DFT results

MnFeGaO4 [Imma, no. 74] was studied in r2SCAN+U and HSE06, where its high-frequency dielectric constant equals 4.51, its ε_ion equals 8.78, its real part of the refractive index equals 2.12, its double refraction equals 0.025, its sub-bandgap reflectance equals 0.129 and its α_el equals 9.87 Å³ per formula unit. Na3GaS3 [P21/c, no. 14] was studied in r²SCAN, where its high-frequency dielectric constant equals 3.67, its min ω_opt(Γ) equals 53 cm^-1, its highest zone-centre vibrational frequency including the LO shift equals 412 cm^-1 and its average polar-mode frequency ⟨ω⟩ equals 107 cm^-1.